DFT results

With r2SCAN meta-GGA, we obtain for CaY2Mg6 (P6/mmm) an yttrium 4d occupation number per atom of 2.6 and a DOS-weighted average of E − E$_{F}$ over occupied Y 4d states of -1.13 eV.
Calculations on F$_{7}$HIRb (P$\bar{1}$, #2) with r2SCAN meta-GGA yield a rubidium 4p occupation number per atom of 6.0, a band center ε_4p − E$_{VBM}$ of occupied Rb states of -7.14 eV, a hydrogen 1s occupation number per atom of 0.3, a band center ε_1s − E$_{VBM}$ of occupied H states of -5.47 eV, an iodine 5p occupation number per atom of 1.8 and a band center ε_5p − E$_{VBM}$ of occupied I states of -6.06 eV.
With r2SCAN meta-GGA, we obtain for As$_{2}$CuLaZn (P3m1, #156) a lanthanum 5d occupation number per atom of 2.1, a lanthanum 4f occupation number per atom of 0.2, a band center ε_4f − E$_{VBM}$ of occupied La states of -1.91 eV, a copper 3d occupation number per atom of 9.8, a band center ε_3d − E$_{VBM}$ of occupied Cu states of -2.76 eV and a zinc 3d occupation number per atom of 10.
Calculations on ZrTiNb14 (Cmmm) with r2SCAN meta-GGA yield a zirconium 4d occupation number per atom of 3.1, a DOS-weighted average of E − E$_{F}$ over occupied Zr 4d states of -1.56 eV, a titanium 3d occupation number per atom of 2.7, a DOS-weighted average of E − E$_{F}$ over occupied Ti 3d states of -1.18 eV, a niobium 4d occupation number per atom of 4.3 and a DOS-weighted average of E − E$_{F}$ over occupied Nb 4d states of -1.63 eV.
Calculations on Ge$_{2}$NTi$_{2}$Y$_{2}$ (I4/mmm, #139) with r2SCAN meta-GGA yield a germanium 4p occupation number per atom of 3.3, a DOS-weighted average of E − E$_{F}$ over occupied Ge 4p states of -2.67 eV, a nitrogen 2p occupation number per atom of 4.2 and a DOS-weighted average of E − E$_{F}$ over occupied N 2p states of -5.01 eV.
Calculations on Ge$_{4}$Mn$_{4}$Ti$_{3}$ (Immm, #71) with r2SCAN meta-GGA yield a germanium 4p occupation number per atom of 3.3 and a DOS-weighted average of E − E$_{F}$ over occupied Ge 4p states of -3.58 eV.
With r2SCAN meta-GGA, we obtain for Co$_{5}$TeY$_{12}$ (Immm, #71) an yttrium 4d occupation number per atom of 2.1, a DOS-weighted average of E − E$_{F}$ over occupied Y 4d states of -1.53 eV, a cobalt 3d occupation number per atom of 7.9, a DOS-weighted average of E − E$_{F}$ over occupied Co 3d states of -1.91 eV, a tellurium 5s occupation number per atom of 1.7 and a DOS-weighted average of E − E$_{F}$ over occupied Te 5s states of -12.55 eV.
With r2SCAN meta-GGA, we obtain for RbCeRuH6 (F-43m) a rubidium 4p occupation number per atom of 6.0, a band center ε_4p − E$_{VBM}$ of occupied Rb states of -10.28 eV, a cerium 5d occupation number per atom of 1.5, a band center ε_5d − E$_{VBM}$ of occupied Ce states of -2.84 eV, a cerium 4f occupation number per atom of 1.2 and a band center ε_4f − E$_{VBM}$ of occupied Ce states of -0.18 eV.
With r2SCAN meta-GGA, we obtain for Cu$_{4}$P$_{10}$Sb (R3m, #160) a copper 3d occupation number per atom of 9.7, a DOS-weighted average of E − E$_{F}$ over occupied Cu 3d states of -3.54 eV, an antimony 5s occupation number per atom of 1.8, a DOS-weighted average of E − E$_{F}$ over occupied Sb 5s states of -9.65 eV, an antimony 5p occupation number per atom of 3.1 and a DOS-weighted average of E − E$_{F}$ over occupied Sb 5p states of -3.79 eV.
Calculations on HgLiRbS$_{2}$ (I$\bar{4}$m2, #119) with r²SCAN+rVV10 yield a rubidium 4p occupation number per atom of 6.0, a band center ε_4p − E$_{VBM}$ of occupied Rb states of -10.53 eV, a mercury 5d occupation number per atom of 9.9, a band center ε_5d − E$_{VBM}$ of occupied Hg states of -6.47 eV, a sulfur 3p occupation number per atom of 5.2 and a band center ε_3p − E$_{VBM}$ of occupied S states of -1.76 eV.
With r2SCAN meta-GGA, we obtain for Au$_{2}$GaPd (Fmmm, #69) a gallium 4p occupation number per atom of 2.3 and a DOS-weighted average of E − E$_{F}$ over occupied Ga 4p states of -4.43 eV.
Calculations on Pt$_{5}$Sn$_{5}$Ta$_{4}$ (I$\bar{4}$, #82) with r2SCAN meta-GGA yield a tin 5p occupation number per atom of 2.9 and a band center ε_5p − E$_{VBM}$ of occupied Sn states of -2.89 eV.
With r²SCAN+rVV10, we obtain for I$_{4}$TlY (C2/m, #12) a thallium 6s occupation number per atom of 2.0, a band center ε_6s − E$_{VBM}$ of occupied Tl states of -4.13 eV, a thallium 6p occupation number per atom of 0.9, an yttrium 4d occupation number per atom of 1.8, an iodine 5p occupation number per atom of 5.3 and a band center ε_5p − E$_{VBM}$ of occupied I states of -1.98 eV.
With r2SCAN meta-GGA, we obtain for AmCaO$_{6}$Sr$_{2}$ (P2$_{1}$/c, #14) an americium 6d occupation number per atom of 1.6, a band center ε_6d − E$_{VBM}$ of occupied Am states of -3.36 eV, an americium 5f occupation number per atom of 5.7, a band center ε_5f − E$_{VBM}$ of occupied Am states of -1.80 eV, an oxygen 2p occupation number per atom of 4.9 and a band center ε_2p − E$_{VBM}$ of occupied O states of -2.27 eV.
With r2SCAN meta-GGA, we obtain for Cu$_{3}$Gd$_{3}$Sb$_{4}$ (I$\bar{4}$3d, #220) a gadolinium 5d occupation number per atom of 2.2, a band center ε_5d − E$_{VBM}$ of occupied Gd states of -2.88 eV, a gadolinium 4f occupation number per atom of 7.1, a band center ε_4f − E$_{VBM}$ of occupied Gd states of -5.65 eV, a copper 3d occupation number per atom of 9.7 and a band center ε_3d − E$_{VBM}$ of occupied Cu states of -3.57 eV.
With r2SCAN meta-GGA, we obtain for AcCaN$_{3}$Sn (Pmmn, #59) an actinium 6d occupation number per atom of 1.4, a band center ε_6d − E$_{VBM}$ of occupied Ac states of -2.55 eV, an actinium 5f occupation number per atom of 0.5, a band center ε_5f − E$_{VBM}$ of occupied Ac states of -2.21 eV, a tin 5s occupation number per atom of 1.0 and a band center ε_5s − E$_{VBM}$ of occupied Sn states of -8.46 eV.
With r2SCAN meta-GGA, we obtain for IrTaTiW (F$\bar{4}$3m, #216) a titanium 3d occupation number per atom of 2.8, a DOS-weighted average of E − E$_{F}$ over occupied Ti 3d states of -2.49 eV, a tantalum 5d occupation number per atom of 3.9, a DOS-weighted average of E − E$_{F}$ over occupied Ta 5d states of -3.20 eV, a tungsten 5d occupation number per atom of 5.3 and a DOS-weighted average of E − E$_{F}$ over occupied W 5d states of -2.27 eV.
With r2SCAN meta-GGA, we obtain for GaH$_{4}$K (Pnma, #62) a potassium 3p occupation number per atom of 6.0, a band center ε_3p − E$_{VBM}$ of occupied K states of -11.77 eV, a gallium 4s occupation number per atom of 0.9, a band center ε_4s − E$_{VBM}$ of occupied Ga states of -5.35 eV, a gallium 4p occupation number per atom of 2.2 and a band center ε_4p − E$_{VBM}$ of occupied Ga states of -0.83 eV.
With r2SCAN meta-GGA, we obtain for CuMnPtZn (F$\bar{4}$3m, #216) a manganese 3d occupation number per atom of 5.6, a DOS-weighted average of E − E$_{F}$ over occupied Mn 3d states of -3.45 eV, a platinum 5d occupation number per atom of 9.3, a DOS-weighted average of E − E$_{F}$ over occupied Pt 5d states of -3.62 eV, a copper 3d occupation number per atom of 9.8 and a DOS-weighted average of E − E$_{F}$ over occupied Cu 3d states of -2.95 eV.
Calculations on Ge$_{2}$LaPtZn (I$\bar{4}$m2, #119) with r2SCAN meta-GGA yield a lanthanum 5d occupation number per atom of 2.3, a DOS-weighted average of E − E$_{F}$ over occupied La 5d states of -2.75 eV, a lanthanum 4f occupation number per atom of 0.2, a DOS-weighted average of E − E$_{F}$ over occupied La 4f states of -2.03 eV, a platinum 5d occupation number per atom of 9.0 and a DOS-weighted average of E − E$_{F}$ over occupied Pt 5d states of -3.64 eV.
Calculations on As$_{3}$NiZr$_{5}$ (P6$_{3}$/mcm, #193) with r2SCAN meta-GGA yield a zirconium 4d occupation number per atom of 3.2, a DOS-weighted average of E − E$_{F}$ over occupied Zr 4d states of -2.29 eV, a nickel 3d occupation number per atom of 8.8, a DOS-weighted average of E − E$_{F}$ over occupied Ni 3d states of -2.18 eV, an arsenic 4s occupation number per atom of 1.5 and a DOS-weighted average of E − E$_{F}$ over occupied As 4s states of -11.80 eV.
Calculations on Fe3NiRh2 (Cmmm) with r2SCAN meta-GGA yield an iron 3d occupation number per atom of 6.5, a DOS-weighted average of E − E$_{F}$ over occupied Fe 3d states of -3.76 eV, a nickel 3d occupation number per atom of 8.8, a DOS-weighted average of E − E$_{F}$ over occupied Ni 3d states of -2.62 eV, a rhodium 4d occupation number per atom of 8.4 and a DOS-weighted average of E − E$_{F}$ over occupied Rh 4d states of -3.20 eV.
Calculations on AgO$_{8}$S$_{2}$Sb (R$\bar{3}$, #148) with r2SCAN meta-GGA yield a silver 4d occupation number per atom of 10, a band center ε_4d − E$_{VBM}$ of occupied Ag states of -0.96 eV, an antimony 5s occupation number per atom of 1.9, a band center ε_5s − E$_{VBM}$ of occupied Sb states of -6.20 eV, an antimony 5p occupation number per atom of 1.2 and a band center ε_5p − E$_{VBM}$ of occupied Sb states of -6.09 eV.
With r2SCAN meta-GGA, we obtain for BiTeO4 (C2/c) a bismuth 6s occupation number per atom of 1.7, a DOS-weighted average of E − E$_{F}$ over occupied Bi 6s states of -10.21 eV, a bismuth 6p occupation number per atom of 1.4, a DOS-weighted average of E − E$_{F}$ over occupied Bi 6p states of -5.51 eV, a tellurium 5s occupation number per atom of 1.2 and a DOS-weighted average of E − E$_{F}$ over occupied Te 5s states of -9.96 eV.
Calculations on PtSn$_{3}$Sr$_{2}$ (Fmmm, #69) with r2SCAN meta-GGA yield a platinum 5d occupation number per atom of 9.3, a DOS-weighted average of E − E$_{F}$ over occupied Pt 5d states of -2.88 eV, a tin 5s occupation number per atom of 1.5, a DOS-weighted average of E − E$_{F}$ over occupied Sn 5s states of -7.53 eV, a tin 5p occupation number per atom of 3.2 and a DOS-weighted average of E − E$_{F}$ over occupied Sn 5p states of -2.44 eV.
With r²SCAN+rVV10, we obtain for PS$_{4}$SnTl (Pna2$_{1}$, #33) a thallium 6s occupation number per atom of 1.9, a band center ε_6s − E$_{VBM}$ of occupied Tl states of -4.27 eV, a thallium 6p occupation number per atom of 0.9, a tin 5s occupation number per atom of 1.9, a band center ε_5s − E$_{VBM}$ of occupied Sn states of -5.02 eV and a tin 5p occupation number per atom of 1.6.
With r2SCAN meta-GGA, we obtain for BaLi$_{4}$N$_{2}$ (I4$_{1}$/amd, #141) a barium 5p occupation number per atom of 5.9, a band center ε_5p − E$_{VBM}$ of occupied Ba states of -12.32 eV, a nitrogen 2p occupation number per atom of 4.8 and a band center ε_2p − E$_{VBM}$ of occupied N states of -0.88 eV.
With r2SCAN meta-GGA, we obtain for In$_{3}$IrNa$_{3}$O$_{8}$ (R$\bar{3}$m, #166) an oxygen 2p occupation number per atom of 5.0 and a band center ε_2p − E$_{VBM}$ of occupied O states of -3.49 eV.
Calculations on Co$_{6}$Ga$_{6}$Y (Immm, #71) with r2SCAN meta-GGA yield an yttrium 4d occupation number per atom of 2.4, a DOS-weighted average of E − E$_{F}$ over occupied Y 4d states of -2.97 eV, a cobalt 3d occupation number per atom of 7.8, a DOS-weighted average of E − E$_{F}$ over occupied Co 3d states of -2.71 eV, a gallium 4s occupation number per atom of 1.1 and a DOS-weighted average of E − E$_{F}$ over occupied Ga 4s states of -6.88 eV.
With r2SCAN meta-GGA, we obtain for Ca$_{4}$GaZn (P4/mmm, #123) a zinc 3d occupation number per atom of 10, a DOS-weighted average of E − E$_{F}$ over occupied Zn 3d states of -7.15 eV, a gallium 4s occupation number per atom of 1.7, a DOS-weighted average of E − E$_{F}$ over occupied Ga 4s states of -5.78 eV, a gallium 4p occupation number per atom of 3.1 and a DOS-weighted average of E − E$_{F}$ over occupied Ga 4p states of -1.36 eV.
Calculations on MgPt7Sb2P2 (I4/mmm) with r2SCAN meta-GGA yield a platinum 5d occupation number per atom of 8.9, a DOS-weighted average of E − E$_{F}$ over occupied Pt 5d states of -3.55 eV, an antimony 5s occupation number per atom of 1.8, a DOS-weighted average of E − E$_{F}$ over occupied Sb 5s states of -9.38 eV, an antimony 5p occupation number per atom of 3.1 and a DOS-weighted average of E − E$_{F}$ over occupied Sb 5p states of -3.64 eV.
Calculations on K$_{2}$TbTe$_{4}$Y (P2/m, #10) with r²SCAN+rVV10 yield a potassium 3p occupation number per atom of 6.0, a band center ε_3p − E$_{VBM}$ of occupied K states of -13.79 eV, a terbium 5d occupation number per atom of 1.8, an yttrium 4d occupation number per atom of 1.8, a tellurium 5s occupation number per atom of 1.7 and a band center ε_5s − E$_{VBM}$ of occupied Te states of -10.14 eV.